Calculated properties

| Crystal | Space group | Case | Theory | Remark | Result | experiment |
|---|---|---|---|---|---|---|
| A15 Mo3Pt | Pm-3n | - | DFT-r2SCAN | - | unscreened Drude plasma frequency ħω_p 4.79 eV; lowest plasmon frequency 11.14 eV; plasmonic figure of merit −ε′/ε″ at 633 nm 0.20; total solar absorptance of an opaque surface 30 %; VLT (10 nm film) 9 %; average interband ε₂ between 800 and 2500 nm 74 | - |
| orthorhombic CuRhLa | No. 74 | - | DFT-r2SCAN | - | B0 110 GPa | - |
| rhombohedral Mn3Mg2O8 | No. 166 | - | r2SCAN+U and HSE06 | - | εs 13.0 | - |
| trigonal Mo2AgAcO8 | No. 164 | - | DFT-r2SCAN | - | conduction-band effective mass 4.70 m₀ | - |
| monoclinic VNpNa2O6 | No. 12 | - | DFT-r2SCAN | - | formation energy relative to the convex hull 114 meV per atom; cohesion energy 5.45 eV atom⁻¹; mass per unit volume 5.94 g/cm3; spin-orbit-corrected formation energy per atom -2.659 eV atom⁻¹ | - |
| monoclinic Ti2Ta2CN3 | No. 6 | - | DFT-PBEsol | - | lowest optical phonon frequency at Γ (imaginary shown as negative) 144.5 cm^-1 | - |
| cubic GeSO6Se | No. 198 | - | r2SCAN+rVV10 | - | enthalpy of formation -1.26 eV atom⁻¹ | - |
| hexagonal Mg3Pd2Sc3Si | No. 189 | - | DFT-HSE06 | without LO-TO splitting | highest Γ-point phonon frequency 344 cm^-1 | - |
| tetragonal GaNiFeV | No. 119 | - | DFT-r2SCAN | - | avg. Bader charge (V) 0.99 e; avg. Bader charge (Fe) -0.31 e; avg. Bader charge (Ni) -0.63 e; avg. Bader charge (Ga) -0.05 e | - |
| orthorhombic V2Cr2GaS8 | No. 44 | - | DFT-r2SCAN | - | mass per unit volume 3.69 g/cm3 | - |
| orthorhombic AuLi3S2 (010) | No. 72 | Li-terminated, with S beneath, from the bulk band edges | DFT-HSE06 | - | surface electron affinity χ 1.67 eV | - |
| tetragonal KS8 | No. 119 | - | DFT (LDA) | doubtful: it includes the strain energy of another functional's geometry | enthalpy of formation -0.22 eV atom⁻¹ | - |
| tetragonal K2RbP | No. 123 | ordered P4/mmm structure with 67% unlike-atom pairs | SevenNet-l3i5 (machine-learned potential) | - | enthalpy of formation -0.02 eV atom⁻¹ | - |
| monoclinic NpRhTlS3 | No. 11 | - | r2SCAN+rVV10 | - | V/N 24.8 Å3/atom | - |
| tetragonal lead(II) oxide | No. 129 | - | r2SCAN0 | - | enthalpy of formation -1.20 eV atom⁻¹ | formation enthalpy = -217.3 kJ/mol (litharge, 298 K) |
| monoclinic Zn11MnLa | No. 12 | - | DFT-r2SCAN | - | Mn NQCC (absolute value) 13.4 MHz; Mn NQR frequency ν_NQR (highest line) 4.00 MHz | - |